{"compound": "YAu2(SO4)4", "space_group": "C2/m", "system": "at 600 K", "method": "DFT-r2SCAN", "κ_lat (a axis) [W/(m K)]": 1.1, "b-axis lattice thermal conductivity [W/(m K)]": 1.8, "LTC along the c-axis [W/(m K)]": 0.96}